LDA gives Li₂HfCl₆ (No. 162) a conventional cell volume (Z = 1) of 182.3 Å³. PBEsol predicts that NbCrGe (P-62m) has a unit cell volume of 129.0 Å³, a number of formula units Z of 3 and a volume per atom of 14.33 Å³. LDA gives MoGe (No. 129) a unit-cell volume of 58.45 Å³, a number of formula units Z of 2 and a volume per atom of 14.61 Å³. PET-OMat-S (machine-learned potential) predicts that In₂Ga₂N₃As (No. 8) has a unit cell volume (Z = 2) of 265.3 Å³. r²SCAN gives SmPt₂B₂C (No. 123) a cell volume V (Z = 1) of 78.60 Å³ and a volume per atom of 13.10 Å³. r²SCAN predicts that CuNiCo2O4 (P2/m) has a conventional cell volume of 77.13 Å³ and a number of atoms in the cell of 8. r²SCAN gives TiMo₃ (No. 166) a conventional cell volume (hexagonal axes) of 188.0 Å³ and a number of atoms in the cell of 12. r²SCAN predicts that LiCaCeIr3 (R3m) has a conventional cell volume (hexagonal axes) of 314.3 Å³ and a number of formula units Z of 3. HSE06 predicts that Cu10W8O29 (C2/m) has a cell volume V (94 atoms) of 1274 Å³. r²SCAN gives YFeCo₃Ni (No. 187) a volume of the conventional unit cell of 250.9 Å³ and a number of atoms in the cell of 18. PET-OMat-S (machine-learned potential) gives Co₂Pd₂Ni (No. 160) a volume of the conventional unit cell (hexagonal axes) of 192.2 Å³, a number of formula units Z of 3 and a volume per atom of 12.81 Å³. optB88-vdW predicts that WTa₃SeTe₇ (No. 6) has a conventional cell volume of 326.3 Å³ and a number of atoms in the cell of 12. r²SCAN predicts that Au₆InGe (No. 47) has a cell volume (Z = 1) of 147.9 Å³. r2SCAN+rVV10 predicts that RbBCl₄ (No. 114) has a unit-cell volume of 327.1 Å³ and a number of formula units Z of 2. r2SCAN+rVV10 gives Rb₂KPtGe₄ (No. 59) a cell volume (Z = 2) of 491.7 Å³. PBEsol gives Cu4S (P-421c) a unit cell volume of 130.0 Å³ and a number of atoms in the cell of 10. OFR2 predicts that ZrTiAs2 (R-3m) has a volume of the conventional unit cell (hexagonal axes) of 222.1 Å³, a number of formula units Z of 3 and a volume per atom of 18.51 Å³. LDA predicts that Ga₄SeS₃ (No. 8) has a cell volume V of 341.6 Å³, a number of atoms in the cell of 16 and a volume per atom of 21.35 Å³. PET-MAD-S 1.6+D3(BJ) (machine-learned potential) gives Cs2GeF6 (Fm-3m) a conventional cell volume (36 atoms) of 707.6 Å³. PBEsol gives NaAu₃ZrTe₄ (No. 111) a cell volume V (9 atoms) of 267.0 Å³. SevenNet-l3i5 (machine-learned potential) predicts that BaTaNO₂ (No. 123) has a unit cell volume of 70.90 Å³ and a number of atoms in the cell of 5. r2SCAN+rVV10 gives Li₄CdGe₂Te₃S₄ (No. 5) a unit cell volume of 681.8 Å³ and a number of atoms in the cell of 28. HISS+SOC predicts that CsKAg2O4 (C2) has a unit-cell volume (16 atoms) of 371.8 Å³. r²SCAN predicts that Sc₂S₃ (No. 70) has a unit cell volume of 1708 Å³ and a number of atoms in the cell of 80.